r2SCAN with spin–orbit coupling run on monoclinic ordered YAgTe1.5Se0.5 (Cm) (remark: The undoped crystal's own electrons and holes change the coefficient by 10 μV/K or more up to 10¹⁸ per cm³ at 900 K, and the second set's often at heavier doping and lower temperature too. Those values hang on the gap, and on giving electrons and holes the same relaxation time. r2SCAN usually makes a gap too narrow. HSE06 gives these bands a gap of 1.23 eV) finished: intrinsic thermopower at 600 K = 121 μV K⁻¹, intrinsic thermopower at 900 K = 56 μV K⁻¹
HSE06 with spin–orbit coupling run on triclinic distrontium divanadate, electron carriers (remark: The electrons are so heavy that they may hop rather than move in bands, which the calculation assumes) finished: thermopower at 600 K for a doping level of 1e+18 cm⁻³ = -775 μV K⁻¹, thermopower at 600 K for a doping level of 1e+19 cm⁻³ = -577 μV K⁻¹, thermopower at 600 K for a doping level of 1e+20 cm⁻³ = -378 μV K⁻¹, thermopower at 600 K for a doping level of 1e+21 cm⁻³ = -181 μV K⁻¹
r2SCAN+rVV10 run on CsLiHgS2 (Cmme) finished: 1D u_rms(Cs) at 0 K = 0.051 angstrom, 1D u_rms(Li) at 0 K = 0.093 angstrom, 1D u_rms(Hg) at 0 K = 0.041 angstrom, 1D u_rms(S) at 0 K = 0.061 angstrom
HSE06 run on Ba4ZrTi3O12 (I4mm) finished: electronic dielectric constant = 4.84, index of refraction = 2.20, birefringence = 0.057, sub-bandgap reflectance = 0.141, electronic polarisability = 35.9 Å³ per formula unit
LDA run on CaGa2S2Se2 (Cccm) finished: calculated bandgap energy = 2.0 eV
r2SCAN run on hexagonal ThPtAl intermetallic (P-62m) (remark: metallic, and in good metals electrons carry most of the heat) finished: B/G = 2.52, longitudinal sound velocity = 4.09 km s⁻¹, transverse speed of sound = 2.08 km s⁻¹, mean sound velocity v_m = 2.34 km s⁻¹, T_Debye = 251 K, amorphous limit of the lattice thermal conductivity = 0.60 W/mK
r2SCAN run on orthorhombic Ba3AgTl2 intermetallic (Cmmm) finished: width of the hyperbolic region = 0.00 eV, average interband ε₂ between 800 and 2500 nm = 33
HSE06 run on Ta6Ni7 (R-3m) finished: DOS near E_F (about ±0.4 eV) = 0.719 states/eV per atom
r2SCAN+rVV10 shifted to the HSE06 gap run on tetragonal cadmium diarsenide (I4_122) finished: ordinary index n_o at 589 nm (E ⊥ c) = 4.33, index of refraction for c-polarized light (589 nm) = 4.47
r2SCAN run on orthorhombic SbP2O6 (Cmcm) finished: D(E_F) with spin-orbit interaction = 0.05 per eV per atom
r2SCAN run on Hf5Ir6Zn (Immm) finished: CIE 1976 lightness = 75, colour parameter a* = 1, CIELAB b* (+ yellow, − blue) = 3, CIE 1976 a,b chroma = 3
r2SCAN run on Ag2(O2)F3 (P-1), (001) surface, ending in F over Ag finished: workfunction = 6.4 eV
r2SCAN run on scheelite-type potassium tetraoxorhenate(VII), (101)-oriented surface, outermost layer K, subsurface O finished: surface energy per unit area = 0.2 J/m²
r2SCAN+rVV10 and PBEsol+U run on ZnMnTe2 (P-4m2) finished: static dielectric constant = 10
r2SCAN run on monoclinic VNi4Pt intermetallic (P2_1/m) finished: E_form = -0.2 eV per atom
r2SCAN run on orthorhombic terbium palladium germanide TbPdGe2 (Immm) finished: orbital-resolved DOS at E_F for Tb 5d (eV⁻¹ per Tb atom) = 0.48, orbital-resolved DOS at E_F for Pd 4d (eV⁻¹ per Pd atom) = 0.19, orbital-resolved DOS at E_F for Ge 4s (eV⁻¹ per Ge atom) = 0.039, orbital-resolved DOS at E_F for Ge 4p (eV⁻¹ per Ge atom) = 0.25
r2SCAN run on rhombohedral indium molybdenum oxide In6MoO12 (R-3) finished: E_form = -1.9 eV per atom
HSE06 run on Mg2PN3 (Cmc21), Sc on Mg's site (remark: further charges may be stable) finished: charge-state transition level (+1/0) referenced to the VBM = 3.94 eV, charge-state transition level (+1/0) under the CBM = 1.13 eV, charge-state transition level (0/-1) referenced to the VBM = 4.50 eV, charge-state transition level (0/-1) under the CBM = 0.56 eV, charge-state transition level (-1/-3) referenced to the VBM = 4.80 eV, charge-state transition level (-1/-3) under the CBM = 0.27 eV
HSE06 run on rhombohedral GeSi6C (R3m), +0.8% uniaxial deformation along [1-100] finished: V/N = 18 Å³ per atom
r2SCAN run on orthorhombic CaAg2Sn intermetallic (Pmmn) finished: shear modulus G = 17.6 GPa, elastic modulus (E) = 45.8 GPa, negative ratio of transverse to axial strain = 0.30, theoretical density = 6.85 g/cc, bulk modulus (K) = 29.0 GPa, universal anisotropic index = 4.9
r2SCAN+rVV10 run on B1 LiF(100) with a t-ZrO2(001) overlayer finished: work per unit area to separate the interface into two free surfaces = 0.481 J/m², shortest interfacial contact distance = 2.00 angstrom, interface dipole barrier = 1.19 eV
r2SCAN run on hexagonal PrMgPt intermetallic (P-62m) finished: unscreened Drude plasma energy = 3.39 eV, minimum Drude plasma frequency over polarization directions = 2.92 eV, lowest plasmon energy = 12.22 eV, Q_LSP (−ε′/ε″) at 633 nm = 0.23, solar absorptance α_s (opaque) = 39 %, visible light transmittance of a 10 nm film = 27 %
HSE06 with spin–orbit coupling run on triclinic BaAg2TiSe3S (P1) finished: intrinsic thermopower at 900 K = 521 μV K⁻¹
HSE06 run on orthorhombic calcium hafnium oxide Ca3Hf2O7 (Ccce) finished: calculated minimum direct energy gap = 5.61 eV